Simulation summary

With r²SCAN, we obtain for Zn3Au2Ag2 (space group C2/m) a unit cell volume of 223.6 Å³, a number of atoms in the cell of 14 and a volume per atom of 15.97 Å³. With r²SCAN, we obtain for Al3IrW (space group I4mm) a conventional cell volume (10 atoms) of 143.5 Å³ and a volume per atom of 14.35 Å³. Calculations on In2HfO5 (space group P-1) with r²SCAN yield a unit cell volume of 397.1 Å³ and a number of atoms in the cell of 32. Calculations on Ru2YbSi2 (space group I4/mmm) with r²SCAN yield a cell volume (Z = 2) of 165.3 Å³. With r²SCAN, we obtain for CuBaGe2 (space group Cmcm) a cell volume V (Z = 4) of 363.4 Å³ and a volume per atom of 22.71 Å³. Calculations on Ni2Fe5 (space group C2/m) with MACE-MPA-0 (machine-learned potential) yield a volume of the conventional unit cell (14 atoms) of 163.0 Å³. With r2SCAN+rVV10, we obtain for NH4CrCl3 (space group Pnma) a volume of the unit cell of 476.6 Å³ and a number of formula units Z of 4. With PBEsol, we obtain for B2NSb (space group R3m) a volume of the conventional unit cell (hexagonal axes, Z = 3) of 142.2 Å³. Calculations on CuIr3Zr2Si4 (space group P-4m2) with PBEsol yield a volume of the conventional unit cell of 153.5 Å³ and a number of formula units Z of 1. With HSEsol, we obtain for Zn29SiTe24S6 (space group P1) a unit-cell volume (Z = 1) of 1561 Å³ and a volume per atom of 26.02 Å³. Calculations on Zn4TeSe3 (space group Pm-3m) with AM05 yield a unit cell volume of 155.6 Å³ and a number of atoms in the cell of 8. With PET-OMat-S (machine-learned potential), we obtain for HgMn2S3 (space group Imm2) a unit cell volume of 284.2 Å³ and a number of formula units Z of 2.